C12H30Cl3CoN6 in R-3
functional: r2SCAN+rVV10 shifted to the HSE06 gap
onset of direct absorption at 1 per μm: 3.86 eV
calculated onset above band gap: 0.03 eV
onset of direct absorption at 10 per μm: 4.98 eV
direct absorption at 589 nm: 0.00 per μm
efficiency of an ideal solar cell 0.5 μm thick by direct absorption: 0.1 %